First-principles data

1. Sm9Ga4 in I4/m, (100) surface, ending in half a plane of Sm over Sm and SmGa: r²SCAN outward shift δz of outer Sm atoms with respect to mid-slab -0.28 Å
2. AgCd2GaSe2S2 in No. 8: r2SCAN+rVV10 heat of formation -0.59 eV atom⁻¹
3. Cs3MnBr7 in P4/mbm: r2SCAN+U+rVV10 mean Bader atomic volume of cesium 39.0 Å3, mean Bader atomic volume of manganese 9.7 Å3, mean Bader atomic volume of bromine 38.3 Å3
4. K2Tl3NpS6 in No. 12: r2SCAN shifted to the HSE06 gap+SOC RI at 589 nm (vibration direction 6° from a) 2.92, RI at 589 nm (along b) 2.96, refractive index at 589 nm for light polarized nearly perpendicular to the ab plane 3.35
5. Ba3P2S8 in No. 164, holes: r2SCAN+SOC absolute Seebeck coefficient S(T = 600 K) at doping level N = 1e+18 cm⁻³ 606 μV/K, absolute Seebeck coefficient S(T = 600 K) at doping level N = 1e+19 cm⁻³ 409 μV/K, absolute Seebeck coefficient S(T = 600 K) at doping level N = 1e+20 cm⁻³ 218 μV/K, absolute Seebeck coefficient S(T = 600 K) at doping level N = 1e+21 cm⁻³ 106 μV/K
6. SrSn2Te3 in No. 12, (010) slab, 20.5 Å film: HISS conduction band minimum below the vacuum level 4.77 eV
7. DyZn12 in No. 139: r²SCAN mean atoms-in-molecules (AIM) charge on Dy 1.50 e, mean atoms-in-molecules (AIM) charge on Zn -0.13 e
8. Pd2Au6Ga in No. 2: r²SCAN ρλ along the worst axis 11.5 ×10⁻¹⁶ Ω m²